Computed values

r²SCAN predicts that Fe2CoB2 (P4/mbm) has a cell volume V (Z = 2) of 86.70 Å³.
r2SCAN+rVV10 predicts that Nb2Mo5 (C2/m) has a cell volume V of 225.8 Å³ and a number of atoms in the cell of 14.
r²SCAN gives TiPtIn (P63/mmc) a cell volume V of 104.0 Å³, a number of formula units Z of 2 and a volume per atom of 17.33 Å³.
PET-OMat-S (machine-learned potential) gives Sc2InSe (P63/mmc) a cell volume V of 182.7 Å³ and a number of atoms in the cell of 8.
r²SCAN gives CaRh2As2 (P3221) a cell volume V of 294.6 Å³ and a number of atoms in the cell of 15.
GFN1-xTB (tight binding) predicts that GaAl3SbAs3 (P3m1) has a cell volume V of 185.5 Å³, a number of formula units Z of 1 and a volume per atom of 23.18 Å³.
GGA-PBE gives SnSi2 (P6/mmm) a cell volume V of 61.37 Å³ and a number of atoms in the cell of 3.
PET-OMat-S (machine-learned potential) predicts that Nb3Si2 (P4/mbm) has a cell volume V of 160.9 Å³, a number of formula units Z of 2 and a volume per atom of 16.09 Å³.